Crystal	Space group	Functional	Result
SrAgScSe2S	Cmcm	r²SCAN shifted to the HSE06 gap	refractive index at long wavelengths 2.63; electronic permittivity 6.93; refractive index at 589 nm 2.91; birefringence at long wavelengths 0.086; birefringence at 589 nm 0.175; onset of direct absorption at 1 per μm 2.29 eV
Mn3O2F4	C2	HSE	computed band gap 0.00 eV